At the LAK level, PbCd$_3$S$_3$Se (No. 123) shows a formation energy of -0.7 eV atom⁻¹.